Computed values

When TiNbO4 (Aem2) is calculated with DFT-r2SCAN, the magnetic moment is 0.00 μB/formula unit.
We ran DFT-r2SCAN on Ba3FeTa2O9 (P-3m1) (remark: other calculations of this phase find no net moment) and found that its net magnetic moment is 4.00 μB/formula unit.